Simulation summary

[DFT-PBEsol] Ca2Cu2Hg3 (C2/m): formation energy = -0.32 eV per atom
[r2SCAN+U+rVV10] BiCl6Cu2 (C2): sizes of spin moments (with spin-orbit coupling, Cu) = 0.33 μB, net spin moment (with spin-orbit coupling) = 0.99 μB per formula unit